Computed values

According to r2SCAN, RuCoNiAl3 (space group P4mm) has a conventional cell volume of 72.99 Å³, a number of atoms in the cell of 6 and a volume per atom of 12.17 Å³. According to r2SCAN, C1 Ga1 Ta1 Ti1 (space group #187) has a cell volume of 110.5 Å³ and a number of formula units Z of 2. At the PET-OMAD-S (machine-learned potential) level, C2 Se1 Sn1 Ti4 (space group #187) shows a cell volume of 110.4 Å³, a number of formula units Z of 1 and a volume per atom of 13.79 Å³. At the r2SCAN+rVV10 level, O13 S4 Sr1 (space group #15) shows a cell volume (72 atoms) of 1043 Å³ and a volume per atom of 14.48 Å³. At the r2SCAN+rVV10 level, rhombohedral ZnIn2S4 (space group R3m) shows a volume of the unit cell (hexagonal axes, 21 atoms) of 476.9 Å³. According to GFN1-xTB (tight binding), MoSSe (space group Pm) (remark: doubtful: it relaxed to a cell whose proportions differ from the given one's by over 8%) has a conventional cell volume (Z = 4) of 228.0 Å³ and a volume per atom of 19.00 Å³. According to r2SCAN, Ac2 Cs1 Cu1 S1 Se3 (space group #63) has a conventional cell volume (Z = 4) of 1023 Å³ and a volume per atom of 31.97 Å³. At the SevenNet-l3i5 (machine-learned potential) level, Ir1 O4 Pt1 (space group #65) shows a unit-cell volume of 136.6 Å³ and a number of formula units Z of 2. At the r2SCAN level, Cs2 Hg3 Sn2 (space group #215) shows a unit-cell volume (Z = 2) of 590.2 Å³ and a volume per atom of 42.16 Å³. At the r2SCAN+rVV10 level, Rb1 S32 Sc13 Ti6 (space group #10) shows a conventional cell volume (Z = 1) of 1239 Å³. According to HSE06, Al4 As1 Ga2 P5 (space group #156) has a unit cell volume (Z = 1) of 249.4 Å³. At the r2SCAN+U level, Cu1 Fe1 La2 O6 (space group #148) shows a volume of the unit cell (hexagonal axes, 30 atoms) of 354.3 Å³. According to LDA, Ge3 Si5 (space group #215) has a volume of the unit cell of 166.1 Å³ and a number of formula units Z of 1. At the r2SCAN level, As2 Fe1 (space group #58) shows a unit-cell volume of 89.98 Å³, a number of atoms in the cell of 6 and a volume per atom of 15.00 Å³. At the r2SCAN level, Ba1 Ni1 Zn4 (space group #71) shows a cell volume of 500.2 Å³ and a number of formula units Z of 4. According to PBEsol, Cd1 Fe1 In5 (space group #40) has a conventional cell volume of 604.7 Å³ and a number of formula units Z of 4.